- C24H22Cl6N6O4Zn (space group C2): r2SCAN+rVV10 distance to the convex hull 336 meV per atom, cohesive energy 4.75 eV atom⁻¹, ρ_calc 1.74 g/cm^3
- RbSCl₃ (space group P1̄, #2): r2SCAN+rVV10 distance to the convex hull 110 meV per atom, cohesive energy 2.61 eV atom⁻¹, ρ_calc 2.55 g/cm^3
- TeSe₃O₉ (space group Cc, #9): DFT (r2SCAN) distance to the convex hull 96 meV per atom, cohesive energy 3.40 eV atom⁻¹, ρ_calc 4.37 g/cm^3, E_form (SOC) -0.672 eV atom⁻¹
- barium zirconium molybdenum oxide Ba₃Zr₂MoO₉ (space group C2/m, #12): r2SCAN+U distance to the convex hull 1 meV per atom, ρ_calc 6.39 g/cm^3
- TlEr2Cu3S5 (space group Cmcm): DFT (r2SCAN) (remark: 4f levels left out) distance to the convex hull 0.0 meV per atom, ρ_calc 6.77 g/cm^3, E_form (SOC) -1.277 eV atom⁻¹
- ZnAl2Te4 (space group I-4): r2SCAN+rVV10 distance to the convex hull 0.0 meV per atom, cohesive energy 3.29 eV atom⁻¹, ρ_calc 4.91 g/cm^3, E_form (SOC) -0.542 eV atom⁻¹ [experiment: density 4.95 g/cm³ (defect chalcopyrite, structure uncertain)]
- manganese tin molybdenum oxide MnSnMoO₆ (space group P4₂nm, #102): r2SCAN+U distance to the convex hull 69 meV per atom, ρ_calc 6.03 g/cm^3, E_form (SOC) -1.962 eV atom⁻¹
- potassium cobalt molybdenum sulfide KCoMoS₃ (space group P2₁/m, #11): DFT (r2SCAN) distance to the convex hull 41 meV per atom, cohesive energy 4.24 eV atom⁻¹, ρ_calc 3.88 g/cm^3
- Sr₂AlSbS₅ (space group Cmc2₁, #36): DFT (r2SCAN) distance to the convex hull 34 meV per atom, cohesive energy 4.28 eV atom⁻¹, ρ_calc 3.69 g/cm^3, E_form (SOC) -1.551 eV atom⁻¹
- plutonium americium oxide PuAmO₃ (space group Pnma, #62): DFT (r2SCAN) distance to the convex hull 42 meV per atom, cohesive energy 6.09 eV atom⁻¹, ρ_calc 11.46 g/cm^3, E_form (SOC) -3.296 eV atom⁻¹
- Rb(H₂Se)(SeH) (space group Cmc2₁, #36): r2SCAN+rVV10 distance to the convex hull 29 meV per atom, cohesive energy 2.60 eV atom⁻¹, ρ_calc 3.08 g/cm^3
- Sn2Te3 (space group P-1): r2SCAN+rVV10 distance to the convex hull 91 meV per atom, cohesive energy 3.03 eV atom⁻¹, ρ_calc 6.09 g/cm^3, E_form (SOC) -0.135 eV atom⁻¹
- Rb₃PCl₆ (space group P2₁/c, #14): r2SCAN+rVV10 distance to the convex hull 75 meV per atom, cohesive energy 3.04 eV atom⁻¹, ρ_calc 2.72 g/cm^3
- Li2CdCoF6 (space group R3): r2SCAN+U distance to the convex hull 39 meV per atom, ρ_calc 4.49 g/cm^3
- Cu₂Ti₃Nb(PO₄)₆ (space group R3, #146): r2SCAN+U distance to the convex hull 57 meV per atom, ρ_calc 3.42 g/cm^3
- potassium uranium hafnium nitride K₂UHfN₄ (space group P2/m, #10): DFT (r2SCAN) distance to the convex hull 0.0 meV per atom, cohesive energy 5.34 eV atom⁻¹, ρ_calc 7.23 g/cm^3, E_form (SOC) -1.281 eV atom⁻¹
- La₃Fe₄CmO₁₂ (space group Pm, #6): r2SCAN+U distance to the convex hull 3 meV per atom, ρ_calc 7.38 g/cm^3, total magnetic moment 7 μB per formula unit, E_form (SOC) -2.808 eV atom⁻¹
- strontium calcium manganese sulfide SrCaMnS₃ (space group Pnma, #62): DFT (r2SCAN) distance to the convex hull 63 meV per atom, cohesive energy 4.61 eV atom⁻¹, ρ_calc 3.39 g/cm^3
- C₂₄H₂₆Cr (space group P1̄, #2): r2SCAN+rVV10 distance to the convex hull 122 meV per atom, cohesive energy 4.94 eV atom⁻¹, ρ_calc 1.33 g/cm^3
- C₁₄H₁₄Cu₂I₂N₄ (space group C2/c, #15): r2SCAN+rVV10 distance to the convex hull 226 meV per atom, cohesive energy 4.77 eV atom⁻¹, ρ_calc 2.47 g/cm^3, E_form (SOC) -0.020 eV atom⁻¹
- C22H26Br2N2O2 (space group P-1): r2SCAN+rVV10 distance to the convex hull 205 meV per atom, cohesive energy 4.73 eV atom⁻¹, ρ_calc 1.69 g/cm^3
- barium nickel osmium oxide Ba₃NiOs₂O₉ (space group P3̄m1, #164): r2SCAN+U distance to the convex hull 0.0 meV per atom, ρ_calc 8.42 g/cm^3, E_form (SOC) -2.168 eV atom⁻¹
- C₁₄H₁₀O₆S (space group P2₁/m, #11): r2SCAN+rVV10 distance to the convex hull 209 meV per atom, cohesive energy 5.26 eV atom⁻¹, ρ_calc 1.73 g/cm^3
- C₅H₆AgN₃O₃ (space group P1, #1): r2SCAN+rVV10 distance to the convex hull 424 meV per atom, cohesive energy 4.52 eV atom⁻¹, ρ_calc 2.46 g/cm^3
- La₃SbO₇ (space group Cmcm, #63): DFT (r2SCAN) distance to the convex hull 0.0 meV per atom, cohesive energy 6.27 eV atom⁻¹, ρ_calc 6.53 g/cm^3, E_form (SOC) -3.155 eV atom⁻¹
- gold chromium sulfide AuCrS₄ (space group P2/m, #10): DFT (r2SCAN) distance to the convex hull 53 meV per atom, cohesive energy 3.57 eV atom⁻¹, ρ_calc 5.35 g/cm^3, E_form (SOC) -0.460 eV atom⁻¹
- silver chromium oxide AgCrO₄ (space group P2₁/c, #14): r2SCAN+rVV10 distance to the convex hull 66 meV per atom, cohesive energy 4.28 eV atom⁻¹, ρ_calc 4.70 g/cm^3
- rubidium copper protactinium sulfide RbCuPaS₃ (space group Cmcm, #63): r2SCAN+rVV10 distance to the convex hull 0.0 meV per atom, cohesive energy 5.04 eV atom⁻¹, ρ_calc 5.28 g/cm^3, E_form (SOC) -1.528 eV atom⁻¹
- NaLiTiN2 (space group C2/m): DFT (r2SCAN) distance to the convex hull 34 meV per atom, cohesive energy 4.44 eV atom⁻¹, ρ_calc 2.77 g/cm^3
- yttrium indium bromide YInBr₆ (space group C2, #5): r2SCAN+rVV10 distance to the convex hull 12 meV per atom, cohesive energy 3.54 eV atom⁻¹, ρ_calc 4.35 g/cm^3
- AgCuSbO₄ (space group Imma, #74): DFT (r2SCAN) distance to the convex hull 59 meV per atom, cohesive energy 3.94 eV atom⁻¹, ρ_calc 6.61 g/cm^3, E_form (SOC) -0.976 eV atom⁻¹
- magnesium rhenium nitride Mg₃ReN₄ (space group Pmn2₁, #31): DFT (r2SCAN) distance to the convex hull 16 meV per atom, cohesive energy 4.75 eV atom⁻¹, ρ_calc 5.09 g/cm^3, E_form (SOC) -0.762 eV atom⁻¹